| Formula | Symmetry | Case | Theory | Remark | Result |
|---|---|---|---|---|---|
| Ba2Si | Pnma | electrons | HSE06 with spin–orbit coupling | - | highest power factor over relaxation time (with a coefficient of at least 100 microvolt per K, 600 K) 6.6 ×10¹⁰ W/(m K² s); highest power factor over relaxation time (with a coefficient of at least 100 microvolt per K, 900 K) 15 ×10¹⁰ W/(m K² s) |
| Ba2Mg4Sn3Bi | P-4m2 | - | r2SCAN | - | reflectance (450 nm) 56 %; reflectance (550 nm) 51 %; reflectance (633 nm) 44 %; reflectance (650 nm) 43 % |
| MgV4O10 | P-1 | - | r2SCAN+U | - | elastic constant (C44) 25.2 GPa; elastic constant (C55) 39.8 GPa; elastic constant (C66) 30.2 GPa; elastic constant (C14) 11.4 GPa; elastic constant (C15) -0.6 GPa; elastic constant (C16) 3.1 GPa |
| AsGe$_2$P$_3$Zn$_2$ | C2 | - | HSE06 | - | calculated band gap 1.84 eV |
| BKO$_6$Si$_2$ | P2$_1$2$_1$2$_1$ | - | r2SCAN | - | strongest infrared line 1007 cm-1; strongest infrared line's intensity 1143 km/mol; total infrared intensity 7933 km/mol; highest polar longitudinal frequency 1175 cm-1 |
| Be$_5$Se$_2$Te$_3$ | I$\bar{4}$m2 | - | r2SCAN | - | electrons per atom (filled shells, Te 5s) 1.4; band centre from the valence band top (filled shells, Te 5s) -11.19 eV; electrons per atom (filled shells, Te 5p) 4.1; band centre from the valence band top (filled shells, Te 5p) -2.77 eV; electrons per atom (filled shells, Se 4p) 4.3; band centre from the valence band top (filled shells, Se 4p) -3.42 eV |
| Ba$_4$OP$_2$ | P2$_1$/c | - | HSEsol | - | calculated band gap 1.54 eV |
| amorphous C48H27Si25 at 2.115 g/cm³ | - | - | r2SCAN+rVV10 | a learned potential made the glass; this method failed its lab check; its conductivities tend to be low | Allen-Feldman thermal conductivity at 300 K 0.792 W/(m K); thermal diffusivity at 300 K 0.437 mm²/s |
| As$_2$BaO$_8$Pt | P$\bar{3}$ | - | r2SCAN | - | field gradient Vzz (Ba) 9.36 ×10²¹ V/m²; field gradient's asymmetry (Ba) 0.00; quadrupole coupling size (Ba) 53.4 MHz; highest NQR line (Ba) 26.7 MHz; field gradient Vzz (As) -6.10 ×10²¹ V/m²; field gradient's asymmetry (As) 0.00 |
| HfO$_4$Zr | Pc | aluminum–aluminum defect pair (Al$_\text{Hf}$–Al$_\text{Hf}$), compositionally ordered alloy | HSE06 | the host may rearrange around Al_Hf–Al_Hf(0) | binding energy (positive if they attract) (between neutral defects) 1.45 eV |
| MgCdSe2 | R3m | - | r2SCAN+rVV10 | - | rms displacement along one axis at 0 K (Mg) 0.061 Å; rms displacement along one axis at 0 K (Cd) 0.048 Å; rms displacement along one axis at 0 K (Se) 0.046 Å |
| MoO$_7$P$_2$ | P2$_1$ | - | r2SCAN+U | - | electron effective mass 7.20 m_e |